LaNiFeAl2 (P4/nmm) by PBEsol+DMFT => electronic heat capacity coefficient γ 22.040 mJ/(mol K²)
Ta5VPt2 (P-4m2) by PBEsol+DMFT => electronic heat capacity coefficient γ 34.760 mJ/(mol K²)